First-principles data

Within DFT (r2SCAN), CuGe₂As₃ (Cc) is found to have a unit cell volume (24 atoms) of 527.3 Å³. Hf₆AlGaN (F4̄3m) was studied in DFT-PBEsol, where its cell volume (36 atoms) equals 647.5 Å³. Within ωB97X, LiScSn2O6 (R3) is found to have a unit cell volume (hexagonal axes) of 348.6 Å³, a number of atoms in the cell of 30 and a volume per atom of 11.62 Å³. Within DFT (r2SCAN), La₁₆CuAu₂₃Al₇I (P1) is found to have a conventional cell volume (48 atoms) of 1166 Å³.